Simulation summary

SrMgP3O2N5 (space group P21/c), O-on-N antisite, atomic position 4e: 0.32, 0.02, 0.7 by r2SCAN with HSE06 band edges -> zero-phonon line for hole capture in charge state -1 2.87 eV, reorganisation energy λ for hole capture by a centre of charge -1 1.26 eV, mean phonon energy ħω for hole capture at q = -1 78 meV, lower bound on the HR factor for hole capture at charge -1 16.2, emission peak energy for radiative hole capture in charge state -1 1.61 eV
Mg2SeS (space group P3m1), Gd on Mg's site, site 1a at 0 0 0 by r2SCAN with HSE06 band edges (remark: further charges may be stable) -> zero-phonon line for hole capture in charge state 0 3.27 eV, reorganisation energy λ for hole capture by a centre of charge 0 0.40 eV, mean phonon energy ħω for hole capture at q = 0 36 meV, lower bound on the HR factor for hole capture at charge 0 11.2, classical barrier height E_b for nonradiative h⁺ capture at q = 0 5.06 eV, emission peak energy for radiative hole capture in charge state 0 2.86 eV
Zn2TeSe (space group Cm), Te-on-Zn antisite, site 2a: 0.24 0 0.75 by r2SCAN+rVV10 with HSE06 band edges -> zero-phonon line energy E_ZPL for capture of an electron by the defect with charge +1 1.38 eV, structural relaxation energy after a defect of charge +1 captures an electron 0.35 eV, mean phonon energy ħω for electron capture at q = +1 18 meV, Huang–Rhys factor (lower bound) for electron capture in the +1 charge state 20.0, classical barrier for nonradiative electron capture in the +1 charge state 0.75 eV, luminescence band maximum for radiative capture of an electron by the defect with charge +1 1.03 eV
Cu2ZnSnS4 (space group Pmn21), Er on Cu's site by r2SCAN with HSE06 band edges (remark: further charges may be stable) -> zero-phonon line for hole capture in charge state +1 0.86 eV, reorganisation energy λ for hole capture by a centre of charge +1 0.40 eV, mean phonon energy ħω for hole capture at q = +1 25 meV, lower bound on the HR factor for hole capture at charge +1 15.8, classical barrier height E_b for nonradiative h⁺ capture at q = +1 0.13 eV, emission peak energy for radiative hole capture in charge state +1 0.46 eV
sarabauite (CaSb10O10S6), O vacancy, frac. coords [0.02, 0.17, 0.48], Wyckoff symbol 8f by r2SCAN with HSE06 band edges (remark: further charges may be stable; The perfect crystal gains by a distortion that a defect or a carrier set off in another calculation, so it is probably unstable at 0 K, and these numbers are for the undistorted form) -> zero-phonon line for hole capture in charge state +1 1.32 eV, reorganisation energy λ for hole capture by a centre of charge +1 0.71 eV, mean phonon energy ħω for hole capture at q = +1 20 meV, classical barrier height E_b for nonradiative h⁺ capture at q = +1 0.13 eV, emission peak energy for radiative hole capture in charge state +1 0.60 eV, photoluminescence linewidth at room temperature for recombination of a valence-band hole with the defect in charge state +1 0.46 eV
LiCuO (space group I4/mmm), substitutional C on the O site by r2SCAN with HSE06 band edges -> zero-phonon line for hole capture in charge state -1 1.28 eV, reorganisation energy λ for hole capture by a centre of charge -1 0.21 eV, mean phonon energy ħω for hole capture at q = -1 44 meV, lower bound on the HR factor for hole capture at charge -1 4.8, classical barrier height E_b for nonradiative h⁺ capture at q = -1 1.37 eV, emission peak energy for radiative hole capture in charge state -1 1.07 eV
PrHo3S6 (space group P21/m), substitutional Zr on the Pr site by r2SCAN with HSE06 band edges (remark: further charges may be stable) -> zero-phonon line for hole capture in charge state 0 1.48 eV, reorganisation energy λ for hole capture by a centre of charge 0 0.30 eV, mean phonon energy ħω for hole capture at q = 0 29 meV, lower bound on the HR factor for hole capture at charge 0 10.6, classical barrier height E_b for nonradiative h⁺ capture at q = 0 1.13 eV, emission peak energy for radiative hole capture in charge state 0 1.17 eV
RhSbS3 (space group Pnma), substitutional Te on the Sb site by r2SCAN with HSE06 band edges (remark: further charges may be stable) -> zero-phonon line for hole capture in charge state -1 0.66 eV, reorganisation energy λ for hole capture by a centre of charge -1 0.30 eV, mean phonon energy ħω for hole capture at q = -1 17 meV, lower bound on the HR factor for hole capture at charge -1 17.7, classical barrier height E_b for nonradiative h⁺ capture at q = -1 0.11 eV, emission peak energy for radiative hole capture in charge state -1 0.36 eV
Sr2GeSe4 (space group Ama2), substitutional Ni on the Ge site by r2SCAN+rVV10 with HSE06 band edges -> zero-phonon line energy E_ZPL for capture of an electron by the defect with charge 0 1.74 eV, structural relaxation energy after a defect of charge 0 captures an electron 0.48 eV, mean phonon energy ħω for electron capture at q = 0 16 meV, Huang–Rhys factor (lower bound) for electron capture in the 0 charge state 29.4, classical barrier for nonradiative electron capture in the 0 charge state 0.82 eV, luminescence band maximum for radiative capture of an electron by the defect with charge 0 1.26 eV
RhSnS (space group P21/c), Sn vacancy by r2SCAN with HSE06 band edges -> zero-phonon line energy E_ZPL for capture of an electron by the defect with charge 0 0.32 eV, structural relaxation energy after a defect of charge 0 captures an electron 0.06 eV, luminescence band maximum for radiative capture of an electron by the defect with charge 0 0.26 eV, PL FWHM (300 K, electron capture, initial charge 0) 0.14 eV
GaVO4 (space group Cmcm), vanadium vacancy by r2SCAN with HSE06 band edges (remark: further charges may be stable) -> zero-phonon line for hole capture in charge state -1 2.55 eV, reorganisation energy λ for hole capture by a centre of charge -1 1.25 eV, mean phonon energy ħω for hole capture at q = -1 53 meV, lower bound on the HR factor for hole capture at charge -1 23.6, classical barrier height E_b for nonradiative h⁺ capture at q = -1 0.34 eV, emission peak energy for radiative hole capture in charge state -1 1.30 eV
C12H18Br4 (space group Cc), Se on Br's site, site 4a at 0.29 0.46 0.64 by r2SCAN+rVV10 with HSE06 band edges -> zero-phonon line for hole capture in charge state -1 2.81 eV, reorganisation energy λ for hole capture by a centre of charge -1 0.21 eV, mean phonon energy ħω for hole capture at q = -1 84 meV, classical barrier height E_b for nonradiative h⁺ capture at q = -1 8.15 eV, emission peak energy for radiative hole capture in charge state -1 2.60 eV, photoluminescence linewidth at room temperature for recombination of a valence-band hole with the defect in charge state -1 0.32 eV
stibioclaudetite (SbAsO3) (space group P21/c), Se on As's site by r2SCAN+rVV10 with HSE06 band edges -> zero-phonon line energy E_ZPL for capture of an electron by the defect with charge 0 2.34 eV, structural relaxation energy after a defect of charge 0 captures an electron 1.33 eV, mean phonon energy ħω for electron capture at q = 0 49 meV, Huang–Rhys factor (lower bound) for electron capture in the 0 charge state 27.4, classical barrier for nonradiative electron capture in the 0 charge state 0.19 eV, luminescence band maximum for radiative capture of an electron by the defect with charge 0 1.01 eV
CaGa2O4 (space group Pna21), Li on Ca's site, site 4a at 0.18 0.49 0.05 by r2SCAN with HSE06 band edges -> zero-phonon line energy E_ZPL for capture of an electron by the defect with charge 0 3.16 eV, structural relaxation energy after a defect of charge 0 captures an electron 1.51 eV, mean phonon energy ħω for electron capture at q = 0 51 meV, Huang–Rhys factor (lower bound) for electron capture in the 0 charge state 29.5, classical barrier for nonradiative electron capture in the 0 charge state 0.45 eV, luminescence band maximum for radiative capture of an electron by the defect with charge 0 1.65 eV
MgP2 (space group P43212), Se on P's site, site 8b at 0.02 0.02 0.63 by r2SCAN with HSE06 band edges -> zero-phonon line for hole capture in charge state 0 1.44 eV, reorganisation energy λ for hole capture by a centre of charge 0 0.71 eV, mean phonon energy ħω for hole capture at q = 0 23 meV, lower bound on the HR factor for hole capture at charge 0 31.1, classical barrier height E_b for nonradiative h⁺ capture at q = 0 0.19 eV, emission peak energy for radiative hole capture in charge state 0 0.73 eV
CaGeO3 wollastonite, substitutional N on the O site, Wyckoff site 2i, x = 0.26, y = 0.32, z = 0.27 by r2SCAN with HSE06 band edges -> zero-phonon line for hole capture in charge state -1 2.82 eV, reorganisation energy λ for hole capture by a centre of charge -1 1.14 eV, mean phonon energy ħω for hole capture at q = -1 59 meV, lower bound on the HR factor for hole capture at charge -1 19.4, classical barrier height E_b for nonradiative h⁺ capture at q = -1 0.61 eV, emission peak energy for radiative hole capture in charge state -1 1.68 eV